First-principles data

r2SCAN + spin-orbit coupling run on HfZrS6 (space group Pm), electrons finished: maximum PF/τ at 300 K = 7.7 ×10¹⁰ W/(m K² s), maximum PF/τ at 600 K = 18 ×10¹⁰ W/(m K² s), maximum PF/τ at 900 K = 39 ×10¹⁰ W/(m K² s)
r2SCAN + spin-orbit coupling run on t-HfO2, hole-type charge carriers finished: maximum PF/τ at 300 K = 57 ×10¹⁰ W/(m K² s), maximum PF/τ at 600 K = 96 ×10¹⁰ W/(m K² s), maximum PF/τ at 900 K = 120 ×10¹⁰ W/(m K² s)
r2SCAN + spin-orbit coupling run on As4SiSnZn2 (space group #82), free carriers (electrons) finished: maximum PF/τ at 300 K = 9.2 ×10¹⁰ W/(m K² s), maximum PF/τ at 600 K = 35 ×10¹⁰ W/(m K² s), maximum PF/τ at 900 K = 68 ×10¹⁰ W/(m K² s)
HSE06 + spin-orbit coupling run on Li3B7O12 (space group P-1), electrons finished: maximum PF/τ at 300 K = 3.6 ×10¹⁰ W/(m K² s), maximum PF/τ at 600 K = 9.7 ×10¹⁰ W/(m K² s), maximum PF/τ at 900 K = 16 ×10¹⁰ W/(m K² s)
HSE06 + spin-orbit coupling run on Ag2MgSe4Sn (space group #121), hole-type charge carriers finished: highest power factor normalised by the relaxation time at 300 K with a Seebeck coefficient of magnitude no less than 100 microvolts per K = 8.7 ×10¹⁰ W/(m K² s)
r2SCAN + spin-orbit coupling run on GaInN2 (space group #26), hole-type charge carriers (remark: The undoped crystal's own electrons and holes change the coefficient by 10 μV/K or more up to 10¹⁸ per cm³ at 900 K, and the second set's often at heavier doping and lower temperature too. Those values hang on the gap, and on giving electrons and holes the same relaxation time. r2SCAN usually makes a gap too narrow. HSE06 gives these bands a gap of 1.60 eV) finished: highest power factor normalised by the relaxation time at 300 K with a Seebeck coefficient of magnitude no less than 100 microvolts per K = 5.8 ×10¹⁰ W/(m K² s)
r2SCAN + spin-orbit coupling run on As3In4P (space group #215), hole-type charge carriers (remark: The undoped crystal's own electrons and holes change the coefficient by 10 μV/K or more up to 10¹⁸ per cm³ at 600 K and up to 10¹⁹ at 900 K, and the second set's often at heavier doping and lower temperature too. Those values, of which some even have their sign reversed, hang on the gap, and on giving electrons and holes the same relaxation time. r2SCAN usually makes a gap too narrow. HSE06 gives these bands a gap of 0.57 eV) finished: highest power factor normalised by the relaxation time at 300 K with a Seebeck coefficient of magnitude no less than 100 microvolts per K = 6.4 ×10¹⁰ W/(m K² s), highest power factor normalised by the relaxation time at 600 K with a Seebeck coefficient of magnitude no less than 100 microvolts per K = 30 ×10¹⁰ W/(m K² s)
r2SCAN + spin-orbit coupling run on Cu2GeS2Se2Zn (space group #31), hole-type charge carriers (remark: The undoped crystal's own electrons and holes change the coefficient by 10 μV/K or more up to 10¹⁸ per cm³ at 600 K and up to 10¹⁹ at 900 K, and the second set's often at heavier doping and lower temperature too. Those values, of which some even have their sign reversed, hang on the gap, and on giving electrons and holes the same relaxation time. r2SCAN usually makes a gap too narrow. HSE06 gives these bands a gap of 1.45 eV) finished: highest power factor normalised by the relaxation time at 300 K with a Seebeck coefficient of magnitude no less than 100 microvolts per K = 4.4 ×10¹⁰ W/(m K² s)
HSE06 + spin-orbit coupling run on Mo3RbSe3 (space group #176), free carriers (electrons) finished: maximum PF/τ at 600 K = 9.9 ×10¹⁰ W/(m K² s), maximum PF/τ at 900 K = 10 ×10¹⁰ W/(m K² s)
HSE06 + spin-orbit coupling run on MgO6PdPt2 (space group #65), hole-type charge carriers finished: maximum PF/τ at 300 K = 20 ×10¹⁰ W/(m K² s), maximum PF/τ at 600 K = 36 ×10¹⁰ W/(m K² s), maximum PF/τ at 900 K = 46 ×10¹⁰ W/(m K² s)
r2SCAN + spin-orbit coupling run on Ba2HfS5Zn (space group #36), free carriers (electrons) finished: maximum PF/τ at 300 K = 6.3 ×10¹⁰ W/(m K² s), maximum PF/τ at 600 K = 14 ×10¹⁰ W/(m K² s), maximum PF/τ at 900 K = 21 ×10¹⁰ W/(m K² s)
HSE06 + spin-orbit coupling run on Sb2SrZn2 (space group #164), hole-type charge carriers finished: maximum PF/τ at 300 K = 4.1 ×10¹⁰ W/(m K² s), maximum PF/τ at 600 K = 9.8 ×10¹⁰ W/(m K² s), maximum PF/τ at 900 K = 18 ×10¹⁰ W/(m K² s)
HSE06 + spin-orbit coupling run on Bi2ZnPdO6 (space group R3), holes finished: maximum PF/τ at 300 K = 14 ×10¹⁰ W/(m K² s), maximum PF/τ at 600 K = 29 ×10¹⁰ W/(m K² s), maximum PF/τ at 900 K = 37 ×10¹⁰ W/(m K² s)
r2SCAN + spin-orbit coupling run on CaPPt (space group #26), free carriers (electrons) (remark: The undoped crystal's own electrons and holes change the coefficient by 10 μV/K or more up to 10²⁰ per cm³ at 300 K, up to 10²⁰ at 600 K and up to 10²¹ at 900 K, and the second set's often at heavier doping and lower temperature too. Those values hang on the overlap, and on giving electrons and holes the same relaxation time. r2SCAN can close a real gap. HSE06 gives these bands no gap) finished: maximum PF/τ at 300 K = 7.9 ×10¹⁰ W/(m K² s), maximum PF/τ at 600 K = 24 ×10¹⁰ W/(m K² s), maximum PF/τ at 900 K = 34 ×10¹⁰ W/(m K² s)
r2SCAN + spin-orbit coupling run on AsMgPSi (space group #24), hole-type charge carriers finished: maximum PF/τ at 300 K = 22 ×10¹⁰ W/(m K² s), maximum PF/τ at 600 K = 46 ×10¹⁰ W/(m K² s), maximum PF/τ at 900 K = 58 ×10¹⁰ W/(m K² s)
HSE06 + spin-orbit coupling run on BaF8Sc2 (space group #12), hole-type charge carriers (remark: The holes are so heavy that they may hop rather than move in bands, which the calculation assumes) finished: maximum PF/τ at 300 K = 9.3 ×10¹⁰ W/(m K² s), maximum PF/τ at 600 K = 6.7 ×10¹⁰ W/(m K² s), maximum PF/τ at 900 K = 5.7 ×10¹⁰ W/(m K² s)